Formula; Symmetry; Method; Result
FrSbCl6; C2/c; r2SCAN+rVV10; conventional cell volume (Z = 4) 953.0 Å³
Mg2STe; R3m; GGA-PBEsol; "cell volume (hexagonal axes, 12 atoms) 330.5 Å³; volume per atom 27.54 Å³"
ZrNbMn4; R3m; r²SCAN; "conventional cell volume (hexagonal axes) 283.3 Å³; number of formula units Z 3; volume per atom 15.74 Å³"
Bi3O; P63/mcm; GGA-PBEsol; "volume of the conventional unit cell 185.1 Å³; number of formula units Z 2; volume per atom 23.14 Å³"
CuGaO2; Pm; GGA-PBEsol; "cell volume 184.5 Å³; number of atoms in the cell 16"
ZnMn2O4; I41/amd; r²SCAN; "unit cell volume (Z = 4) 301.6 Å³; volume per atom 10.77 Å³"
CsRhSeS; R3m; MACE-MPA-0 (machine-learned potential); "conventional cell volume (hexagonal axes) 296.0 Å³; number of formula units Z 3"
Cd2Zn3S5; R3m; GGA-PBEsol; "volume of the unit cell (hexagonal axes) 640.1 Å³; number of formula units Z 3"